Computed values

At the MS1 level, n = 2 Ruddlesden–Popper Ba$_3$Hf$_2$S$_7$ shows an effective mass of electrons of 0.27 m0.
According to r²SCAN+rVV10, Rb$_2$ScInTe$_4$ (rubidium scandium indium telluride) (I$\bar{4}$2m) has an effective mass of electrons of 2.80 m0.
At the DFT (PBEsol) level, MgBH$_5$ (C2/c) shows an effective mass of electrons of 0.58 m0.
At the r²SCAN+rVV10 level, LiPdPaTe$_3$ (lithium palladium protactinium telluride) (P2$_1$/m) shows an effective mass of electrons of 10.00 m0.
At the r2SCAN meta-GGA level, Ba2CaPbF8 (I4/mmm) shows an effective mass of electrons of 1.00 m0.
At the r²SCAN+rVV10 level, Na2BeTe2 (Ibam) shows an effective mass of electrons of 0.68 m0.
According to DFT (PBEsol), PtGeTe (P213) (remark: doubtful: the gap is so narrow that the bands may be inverted) has an effective mass of electrons of 1.04 m0.
At the r²SCAN+rVV10 level, CsAlThS4 (P21/m) shows an effective mass of electrons of 1.80 m0.
At the r²SCAN+rVV10 level, Rb$_2$MgPo$_2$ (Ibam) shows an effective mass of electrons of 0.20 m0.
According to DFT (PBEsol), Zn$_3$TeN$_4$ (I$\bar{4}$2m) has an effective mass of electrons of 0.05 m0.
At the r²SCAN+rVV10 level, Ba$_3$TbInS$_6$ (barium terbium indium sulfide) (R$\bar{3}$c) shows an effective mass of electrons of 0.68 m0.
At the r²SCAN+rVV10 level, C$_4$H$_{14}$O$_6$P$_2$Sn (P2$_1$/c) shows an effective mass of electrons of 1.80 m0.